[LDA] β-HfBaP2O8 (remark: doubtful): mh* (harmonic average over directions) = 2.495 m0
[r²SCAN+D3(BJ)] monoclinic ordered WSe1.25Te0.75 (Cm, no. 8), uniaxial strain ∥ [010]: +2.4%: mh* (harmonic average over directions) = 0.915 m0, strain energy per atom = 6.154 meV/atom, stress along the uniaxial loading direction (positive for tension) = 3.607 GPa
[mBJ] trigonal Mn2PbF6 (P-31m, no. 162) (remark: doubtful): mh* (harmonic average over directions) = 5.259 m0
[MS1] orthorhombic AlGaS2Se (Cmc21, no. 36): mh* (harmonic average over directions) = 0.917 m0